Simulation summary

Within HSE06 with r2SCAN's spin-orbit shift, In2Se3-oct on BiBrTe is found to have a calculated energy gap of the top layer of 1.50 eV.